Simulation summary

Formula, Symmetry, Functional, Result
GaSc5Zn4, P4/mmm, r²SCAN, mean atoms-in-molecules (AIM) basin volume for Sc 12.3 Å^3; mean atoms-in-molecules (AIM) basin volume for Zn 24.4 Å^3; mean atoms-in-molecules (AIM) basin volume for Ga 25.9 Å^3
Li4O6PtRu, C2, r²SCAN, mean atoms-in-molecules (AIM) basin volume for Li 2.9 Å^3; mean atoms-in-molecules (AIM) basin volume for Pt 12.2 Å^3; mean atoms-in-molecules (AIM) basin volume for Ru 10.5 Å^3; mean atoms-in-molecules (AIM) basin volume for O 12.5 Å^3
CoO6PdSr2, P-1, r2SCAN+U, mean atoms-in-molecules (AIM) basin volume for Sr 15.4 Å^3; mean atoms-in-molecules (AIM) basin volume for Co 7.2 Å^3; mean atoms-in-molecules (AIM) basin volume for Pd 10.3 Å^3; mean atoms-in-molecules (AIM) basin volume for O 11.9 Å^3
Cd2Cs2SeTe2, C2/m, r2SCAN+rVV10, mean atoms-in-molecules (AIM) basin volume for Cs 40.5 Å^3; mean atoms-in-molecules (AIM) basin volume for Cd 23.1 Å^3; mean atoms-in-molecules (AIM) basin volume for Te 49.9 Å^3; mean atoms-in-molecules (AIM) basin volume for Se 38.4 Å^3
GeNb3Si2Ti3, P-62m, r²SCAN, mean atoms-in-molecules (AIM) basin volume for Ti 10.7 Å^3; mean atoms-in-molecules (AIM) basin volume for Nb 17.1 Å^3; mean atoms-in-molecules (AIM) basin volume for Ge 20.7 Å^3; mean atoms-in-molecules (AIM) basin volume for Si 20.1 Å^3
Ga2Pd13, P-1, r²SCAN, mean atoms-in-molecules (AIM) basin volume for Pd 15.3 Å^3; mean atoms-in-molecules (AIM) basin volume for Ga 11.3 Å^3
AgAuBa2Zn, P2_1/m, r²SCAN, mean atoms-in-molecules (AIM) basin volume for Ba 33.3 Å^3; mean atoms-in-molecules (AIM) basin volume for Ag 38.1 Å^3; mean atoms-in-molecules (AIM) basin volume for Au 32.8 Å^3; mean atoms-in-molecules (AIM) basin volume for Zn 21.6 Å^3
Fe6Ge4Li, R-3m, r²SCAN, mean atoms-in-molecules (AIM) basin volume for Li 3.4 Å^3; mean atoms-in-molecules (AIM) basin volume for Fe 11.7 Å^3; mean atoms-in-molecules (AIM) basin volume for Ge 17.8 Å^3
As2CaF12, P-4m2, r2SCAN+rVV10, mean atoms-in-molecules (AIM) basin volume for Ca 11.8 Å^3; mean atoms-in-molecules (AIM) basin volume for As 5.1 Å^3; mean atoms-in-molecules (AIM) basin volume for F 14.5 Å^3
CrV2W5, Pbam, r²SCAN, mean atoms-in-molecules (AIM) basin volume for V 10.3 Å^3; mean atoms-in-molecules (AIM) basin volume for W 17.0 Å^3; mean atoms-in-molecules (AIM) basin volume for Cr 12.3 Å^3
Cl8HgNa6, Fm-3m, r²SCAN, mean atoms-in-molecules (AIM) basin volume for Na 9.2 Å^3; mean atoms-in-molecules (AIM) basin volume for Hg 19.7 Å^3; mean atoms-in-molecules (AIM) basin volume for Cl 34.4 Å^3
Sc12Cu6Ga, Im-3, r²SCAN, mean atoms-in-molecules (AIM) basin volume for Sc 14.6 Å^3; mean atoms-in-molecules (AIM) basin volume for Cu 25.2 Å^3; mean atoms-in-molecules (AIM) basin volume for Ga 38.7 Å^3